[r2SCAN+rVV10] barium tungsten carbide BaWC₂ (P1): volume of the unit cell = 636.5 Å³, number of atoms in the cell = 32
[r2SCAN+rVV10] potassium radium vanadium sulfide KRaVS₄ (P2₁/m): unit-cell volume = 396.9 Å³, number of formula units Z = 2
[DFT (r2SCAN)] BLuSi (P-6m2): volume of the conventional unit cell = 41.97 Å³, number of formula units Z = 1
[DFT (r2SCAN)] manganese iron nickel silicide MnFeNiSi (F-43m): cell volume V (16 atoms) = 178.2 Å³
[DFT (r2SCAN)] Al₃HgLiO₁₂Si₃ (P-1): volume of the unit cell = 520.0 Å³, number of formula units Z = 2
[PET-OMAD-S (machine-learned potential)] BaFMgSb (P4/nmm): cell volume = 202.5 Å³, number of formula units Z = 2
[HSE06+D3(BJ)] BrPTe (P3m1): conventional cell volume = 74.47 Å³, number of formula units Z = 1
[DFT (r2SCAN)] intermetallic Ba₃CaMg₂ (P4/mmm): unit cell volume = 277.1 Å³, number of formula units Z = 1
[DFT (r2SCAN)] SrBi2B4O10 (P-1): conventional cell volume (34 atoms) = 419.9 Å³, volume per atom = 12.35 Å³
[MACE-MPA-0+D3(BJ) (machine-learned potential)] Ga₂SSe (P2₁/m): cell volume V = 189.4 Å³, number of formula units Z = 2
[MS-B86bl] Zr2Fe (I4/mmm): volume of the unit cell = 110.6 Å³, number of formula units Z = 2, volume per atom = 18.43 Å³
[DFT-PBEsol] NaBi2 (Fd-3m): conventional cell volume (24 atoms) = 792.4 Å³
[DFT (r2SCAN)] Na2ZnS2 (Ibam): cell volume V (20 atoms) = 417.0 Å³
[PET-OMat-S (machine-learned potential)] BIn₂Sb₃ (I-4m2): volume of the unit cell = 356.1 Å³, number of formula units Z = 2
[r2SCAN+rVV10] rubidium potassium scandium bromide Rb₂KScBr₆ (P2₁/c): unit cell volume = 695.6 Å³, number of atoms in the cell = 20
[PET-OMAD-S (machine-learned potential)] ordered Ge₀.₇₅Si₀.₂₅O₂ (P2/m): cell volume = 108.2 Å³, number of atoms in the cell = 12
[hybrid DFT (HSE06)] B₂K₂S₅ (Pbcn): volume of the unit cell (Z = 4) = 1199 Å³
[DFT (r2SCAN)] intermetallic Mg₂IrPt (P4/mmm): conventional cell volume (Z = 1) = 60.08 Å³, volume per atom = 15.02 Å³
[r2SCAN+U] CuFeO₆Sn₂Sr₂ (Pnc2): unit cell volume = 364.6 Å³, number of formula units Z = 2
[PET-OMat-S (machine-learned potential)] intermetallic La₃Au₃Bi₄ (I-43d): unit cell volume = 1138 Å³, number of formula units Z = 4
[PET-MAD-S 1.6 (machine-learned potential)] LaAgSb2 (P4/nmm): unit cell volume (8 atoms) = 213.5 Å³, volume per atom = 26.69 Å³
[DFT-PBEsol] intermetallic Ni₃AuSn₂ (P6₃/mmc): conventional cell volume = 194.7 Å³, number of formula units Z = 2
[r2SCAN+D3(BJ)-ATM] Zr2ZnN (R-3m): conventional cell volume (hexagonal axes) = 191.0 Å³, number of atoms in the cell = 12
[DFT (r2SCAN)] BrO₄Rb (Pnma): conventional cell volume = 433.9 Å³, number of atoms in the cell = 24, volume per atom = 18.08 Å³
[DFT (r2SCAN)] potassium molybdenum oxide K₂MoO₄ (P-3m1): volume of the conventional unit cell (14 atoms) = 263.6 Å³
[DFT (r2SCAN)] AlBr₃Cl₂SeTeY₂ (P-1): unit-cell volume (20 atoms) = 684.4 Å³
[DFT (r2SCAN)] lanthanum bismuth oxide La₃BiO₃ (C2/m): unit cell volume = 631.4 Å³, number of atoms in the cell = 28
[SevenNet-0 (machine-learned potential)] BaTiN2 (P4/nmm): volume of the conventional unit cell = 130.0 Å³, number of atoms in the cell = 8, volume per atom = 16.25 Å³
[DFT-PBEsol] intermetallic BaCd₂Pb₂ (I4/mmm): unit cell volume (10 atoms) = 304.0 Å³
[DFT (r2SCAN)] In2Se5 (I4/m): unit cell volume (Z = 2) = 393.4 Å³
[AM05] Ru (Fm-3m): volume of the conventional unit cell = 53.19 Å³, number of atoms in the cell = 4
[PET-MAD-S 1.6 (machine-learned potential)] alpha-GeTe: conventional cell volume (hexagonal axes, Z = 3) = 166.9 Å³